Crystal; Theory; Largest acousto-optic figure of merit for longitudinal sound [10⁻¹⁵ s³/kg]; Largest Brillouin figure n⁷p²/ρv [10⁻⁹ m² s/kg]; Change of the mean refractive index with pressure [10⁻³ per GPa]; Largest stress-optic coefficient [per TPa]
foordite (tin niobate); r2SCAN+rVV10; 9.43; 781; 9.42; 13.6